{"formula": "C₂₈H₂₂N₈O₆", "sg": "P-1", "xc": "r2SCAN + spin-orbit coupling", "valence-band spin splitting Δv [meV]": 0.00, "spin-splitting coefficient αVB [eV Å]": 0.00, "conduction-band spin splitting [meV]": 0.00, "conduction-band spin-splitting coefficient α [eV Å]": 0.00}
{"formula": "Re₂NbTa₂", "sg": "I4/mmm", "case": "(105) surface", "xc": "DFT-r2SCAN", "work function φ [eV]": 4.74}
{"formula": "Pd₃LaO₄", "sg": "Pm-3n", "case": "(221) surface", "xc": "DFT-r2SCAN", "specific surface energy [J/m2]": 1.34}
{"formula": "R-3m Bi(01-12) on Fm-3m K2SiF6(111)", "xc": "r2SCAN+rVV10", "remark": "this method failed a lab check: work of separation", "ideal work of separation (W_sep) [J/m2]": 0.229}
{"formula": "Ta2NbAl", "sg": "P4/mmm", "xc": "DFT-r2SCAN", "⟨q_Bader⟩(Ta) [e]": -0.08, "⟨q_Bader⟩(Nb) [e]": 0.17, "⟨q_Bader⟩(Al) [e]": 0.00}
{"formula": "Ta₂LaKO₆", "sg": "Fm-3m", "xc": "MACE-MPA-0 (machine-learned potential)", "G_VRH [GPa]": 66.16, "VRH Young's modulus [GPa]": 178.3, "elastic tensor component C11 [GPa]": 366.2, "elastic tensor component C12 [GPa]": 109.0, "elastic tensor component C44 [GPa]": 40.96, "isotropic Poisson ratio (VRH)": 0.347}
{"formula": "InPdRh₂B", "sg": "P4/mmm", "xc": "DFT-r2SCAN", "stiffness matrix element C11 [GPa]": 357, "stiffness matrix element C12 [GPa]": 133, "stiffness matrix element C13 [GPa]": 113, "stiffness matrix element C33 [GPa]": 345, "stiffness matrix element C44 [GPa]": 51.0, "stiffness matrix element C66 [GPa]": 87.5}
{"formula": "NiSr₂H₄", "sg": "I4/mmm", "xc": "vdW-DF-cx", "cell volume per atom [Å^3/atom]": 13.8}
{"formula": "CoAsO₄", "sg": "I4₁md", "xc": "r2SCAN+U", "highest thickness-shear piezoelectric coupling K² [%]": 0.6, "thin-film piezo coefficient e31f (max.) [C/m²]": 0.40, "max. energy harvesting FoM [GPa]": 1.3}
{"formula": "CdBeSi₂P₄", "sg": "I-4", "case": "Li incorporated on the Be sublattice (Li_Be)", "xc": "r2SCAN with HSE06 band edges", "ε(0/-) − Ev [eV]": 0.05, "Ec − ε(0/-) [eV]": 2.01}
{"formula": "W₂VAlO₈", "sg": "P2/c", "case": "T = 600 K", "xc": "r2SCAN+U", "cubic anharmonic force as a percentage of the harmonic force at classical thermal displacements": 20, "four-phonon percentage of the total scattering rate of heat-carrying phonons": 6, "percent of lattice heat conduction due to interband phonon tunneling": 13}
{"formula": "ordered Mg₀.₁₂₅Zn₀.₈₇₅Se", "sg": "F-43m", "case": "(100) surface, half a layer of Zn termination above 4 Se, from the bulk band edges", "xc": "DFT-r2SCAN", "surface ionization potential [eV]": 5.75}
{"formula": "cubic barium titanate", "xc": "r2SCAN+rVV10", "shear modulus of elasticity [GPa]": 122, "Young's modulus [GPa]": 301, "measured": "Young's modulus 120 GPa (cubic, ceramic, above Tc); BaTiO3 (tetragonal, P4mm): shear modulus 67 GPa (293 K, polycrystal average from single-crystal data)"}
{"formula": "Li2Sr5Cl12", "sg": "C2/m", "xc": "r2SCAN+rVV10", "hole effective mass along the b axis [m0]": 0.72, "hole effective mass at 3 degrees from the crystallographic c direction [m0]": 22}
{"formula": "AlHf₄Ge", "sg": "P4/mcc", "xc": "DFT-r2SCAN", "Al–Al nearest-neighbor distance [Å]": 2.64, "Ge–Ge nearest-neighbor distance [Å]": 2.64, "NN Hf–Ge separation [Å]": 2.84}
{"formula": "Co₆ScSi₆", "sg": "P6/mmm", "xc": "DFT-r2SCAN", "electron occupation of the 3d subshell per scandium atom": 2.1, "occupied Sc 3d band centre relative to EF [eV]": -3.20, "electron occupation of the 3d subshell per cobalt atom": 8.0, "occupied Co 3d band centre relative to EF [eV]": -2.13, "electron occupation of the 3p subshell per silicon atom": 2.9, "occupied Si 3p band centre relative to EF [eV]": -4.56}